Compound & Space group & Functional & Result \\
\hline
Zr3GeO8 & Pmmm & BEEF-vdW & unit cell volume 149.2 Å³; number of atoms in the cell 12 \\
BaPdCdGa & R3m & optB86b-vdW & volume of the unit cell (hexagonal axes) 312.4 Å³; number of atoms in the cell 12; volume per atom 26.03 Å³ \\